Crystal & Space group & Method & Result \\
\hline
Nd$_{3}$BiO$_{4}$Cl$_{4}$ & Pmm2 & DFT (r2SCAN) & cell volume V 224.6 Å³; number of atoms in the cell 12 \\
CsK$_{3}$Ag$_{4}$O$_{4}$ & Imm2 & DFT (PBEsol) & cell volume V 550.4 Å³; number of formula units Z 2 \\
Cu3AgIn & Cm & DFT (r2SCAN) & cell volume V 145.6 Å³; number of atoms in the cell 10 \\
TiTaZn4 & P4/mmm & DFT (r2SCAN) & cell volume V (6 atoms) 89.14 Å³; volume per atom 14.86 Å³ \\
La$_{3}$Re$_{2}$O$_{10}$ & C2/m & SevenNet-l3i5 (machine-learned potential) & cell volume V 411.1 Å³; number of atoms in the cell 30 \\
ZnInGaSe$_{4}$ & I-4 & r²SCAN+rVV10 & cell volume V (14 atoms) 352.0 Å³ \\
BiSbS$_{2}$Te & P2/m & DFT-LDA & cell volume V (Z = 2) 262.2 Å³ \\
B2 ScRu & - & DFT (PBEsol) & cell volume V (Z = 1) 31.76 Å³ \\